First-principles data

compound, symmetry, method, average interband contribution to Im(ε) in the 800–2500 nm range
Ta2RhPt, Cmmm, DFT-r2SCAN, 21
Rh2IrO6, Pnnm, DFT-r2SCAN, 15
MgV3Ru4, P4/mmm, DFT-r2SCAN, 39
YTiRu2, P4/mmm, DFT-r2SCAN, 18
YNiAl5, P4/mmm, DFT-r2SCAN, 19
Hf3CuN, Cmcm, DFT-r2SCAN, 25
Sc2IrSi, P21/m, DFT-r2SCAN, 29
ordered Mg1.5Zn0.5Ga, Ibam, DFT-r2SCAN, 29